We ran r²SCAN + spin-orbit coupling on p-type carriers in ordered Rb0.5Li0.5BH4 (Cmc2_1) (remark: The holes are so heavy that they may hop rather than move in bands, which the calculation assumes) and found that its Seebeck coefficient at 300 K (doping 1e+18 per cm³) is 834 μV/K, its Seebeck coefficient at 300 K (doping 1e+19 per cm³) is 635 μV/K, its Seebeck coefficient at 300 K (doping 1e+20 per cm³) is 437 μV/K and its Seebeck coefficient at 300 K (doping 1e+21 per cm³) is 238 μV/K.

When TaCo (Pnma) is calculated with r2SCAN, the energy of formation is -0.14 eV per atom.